{"compound": "orthorhombic Bi₃Pd (100) surface", "space_group": "Ccce", "system": "sites: 1", "method": "RPA, on RPBE's structures", "RPA adsorption energy of O [eV]": 1.53, "E_ads^RPA(OH) [eV]": 0.70, "atomic oxygen adsorption energy minus OH adsorption energy within the random-phase approximation (RPA) [eV]": 0.83}